DFT results

According to G0W0@r2SCAN, SbPO₂F₆ (space group No. 2) has a calculated difference between the direct and fundamental G0W0 band gaps without excitonic effects of 0.04 eV.

According to G0W0@r2SCAN, Ca₃Al₃N₅ (space group No. 2) has a calculated difference between the direct and fundamental G0W0 band gaps without excitonic effects of 0.12 eV.

At the G0W0@r2SCAN level, KLiSn₂Te₃ (space group No. 186) shows a calculated difference between the direct and fundamental G0W0 band gaps without excitonic effects of 0.03 eV.

According to G0W0@r2SCAN, Hg₂CdZnS₄ (space group No. 121) has a calculated difference between the direct and fundamental G0W0 band gaps without excitonic effects of 0.00 eV.